DFT results

r2SCAN predicts that Ti2Y2Ge2N in I4/mmm, tetragonal has an elastic stiffness constant C44 of 58.2 GPa.
r2SCAN predicts that Pt4Ni3Ti2 in C2/m, monoclinic has an elastic stiffness constant C46 of 10.8 GPa.
r2SCAN+U gives RhFeZnO4 in Imma, orthorhombic an elastic stiffness constant C11 of 291 GPa, an elastic stiffness constant C12 of 132 GPa, an elastic stiffness constant C13 of 145 GPa, an elastic stiffness constant C22 of 315 GPa, an elastic stiffness constant C23 of 166 GPa and an elastic stiffness constant C33 of 248 GPa.
r2SCAN predicts that CsInH2P2O8 in P-1, triclinic has an elastic stiffness constant C11 of 74.6 GPa, an elastic stiffness constant C12 of 31.5 GPa, an elastic stiffness constant C13 of 29.5 GPa, an elastic stiffness constant C22 of 109 GPa, an elastic stiffness constant C23 of 41.1 GPa and an elastic stiffness constant C33 of 88.6 GPa.
r2SCAN+U and HSE06 gives Mn4CaO6 in P2_1, monoclinic an elastic stiffness constant C11 of 236 GPa, an elastic stiffness constant C12 of 85.6 GPa, an elastic stiffness constant C13 of 82.9 GPa, an elastic stiffness constant C22 of 225 GPa, an elastic stiffness constant C23 of 103 GPa and an elastic stiffness constant C33 of 253 GPa.
r2SCAN predicts that Al2ZnRh4Sc in P4/mmm, tetragonal has an elastic stiffness constant C11 of 324 GPa, an elastic stiffness constant C12 of 120 GPa, an elastic stiffness constant C13 of 129 GPa, an elastic stiffness constant C33 of 323 GPa, an elastic stiffness constant C44 of 96.2 GPa and an elastic stiffness constant C66 of 101 GPa.
r2SCAN gives AgMnSnS4 in Imma an elastic stiffness constant C44 of 35.2 GPa, an elastic stiffness constant C55 of 31.1 GPa and an elastic stiffness constant C66 of 13.5 GPa.
r2SCAN predicts that V2NaRb3O7 in C2/m, monoclinic has an elastic stiffness constant C11 of 67.5 GPa, an elastic stiffness constant C12 of 21.4 GPa, an elastic stiffness constant C13 of 23.0 GPa, an elastic stiffness constant C22 of 82.2 GPa, an elastic stiffness constant C23 of 16.5 GPa and an elastic stiffness constant C33 of 61.3 GPa.
r2SCAN+U gives clinopyroxene FeCaGe2O6 an elastic stiffness constant C11 of 205 GPa, an elastic stiffness constant C12 of 80.1 GPa, an elastic stiffness constant C13 of 75.7 GPa, an elastic stiffness constant C22 of 139 GPa, an elastic stiffness constant C23 of 67.6 GPa and an elastic stiffness constant C33 of 214 GPa.
r2SCAN gives Rh7Zr4Si6 in Im-3m, cubic an elastic stiffness constant C11 of 306 GPa, an elastic stiffness constant C12 of 144 GPa and an elastic stiffness constant C44 of 124 GPa.
r2SCAN gives Mo3Ti3Ge2Si in P-62m, hexagonal an elastic stiffness constant C11 of 303 GPa, an elastic stiffness constant C12 of 154 GPa, an elastic stiffness constant C13 of 121 GPa, an elastic stiffness constant C33 of 273 GPa and an elastic stiffness constant C44 of 85.8 GPa.
r2SCAN+U predicts that Mn3(BO3)2 in Pnnm has an elastic stiffness constant C11 of 252 GPa, an elastic stiffness constant C12 of 100 GPa, an elastic stiffness constant C13 of 95.1 GPa, an elastic stiffness constant C22 of 199 GPa, an elastic stiffness constant C23 of 74.0 GPa and an elastic stiffness constant C33 of 219 GPa.